Calculated properties

According to r2SCAN, La3Cu2 (R-3) has a unit cell volume (hexagonal axes, Z = 9) of 1232 Å³.
At the SevenNet-0 (machine-learned potential) level, Hf3TiO8 (P-4m2) shows a unit cell volume of 131.7 Å³, a number of formula units Z of 1 and a volume per atom of 10.98 Å³.
At the LDA+U level, Mg5CdO6 (P-6m2) shows a unit cell volume (Z = 1) of 139.0 Å³.
According to r2SCAN, SnGe2O6 (C2/c) has a unit cell volume (Z = 4) of 478.4 Å³.
According to r2SCAN, Li4Sr2CaSi2N6 (C2/m) has a unit cell volume (Z = 2) of 365.1 Å³ and a volume per atom of 12.17 Å³.
According to r2SCAN+rVV10, La13P12Br3 (I4/m) has a unit cell volume of 1687 Å³ and a number of atoms in the cell of 56.
According to PBEsol, cubic BaFeO3 has a unit cell volume of 58.89 Å³ and a number of formula units Z of 1.
According to HSE06, InAsO4 (Cmmm) has a unit cell volume of 131.0 Å³, a number of formula units Z of 2 and a volume per atom of 10.92 Å³.
According to HSE06, Zr2Co (I4/mcm) has a unit cell volume (12 atoms) of 219.4 Å³.
At the r2SCAN level, InSiP (R3m) shows a unit cell volume (hexagonal axes, Z = 6) of 426.5 Å³ and a volume per atom of 23.70 Å³.
At the r2SCAN level, Sr4Al4Si4H3 (P3m1) shows a unit cell volume (Z = 1) of 304.2 Å³ and a volume per atom of 20.28 Å³.
According to MACE-MPA-0 (machine-learned potential), MgZnO2 (Cm) has a unit cell volume (16 atoms) of 196.0 Å³.